Calculated properties

formula & space group & method & result \\
\hline
Sr$_2$Ti$_2$AsSbOF$_2$ & I4mm, no. 107 & SevenNet-0 (machine-learned potential) & unit cell volume 343.0 Å³; number of formula units Z 2; volume per atom 19.06 Å³ \\
ZrTi2Pd3Zn6 & Imm2 & r2SCAN & unit cell volume (24 atoms) 360.5 Å³ \\
potassium tungsten fluoride (K$_2$WF$_7$) & P1, no. 1 & r²SCAN+U & unit cell volume 176.5 Å³; number of formula units Z 1 \\
MnCu2Al Heusler alloy & Fm-3m & MACE-MPA-0 (machine-learned potential) & volume of the conventional unit cell (Z = 4) 210.0 Å³ \\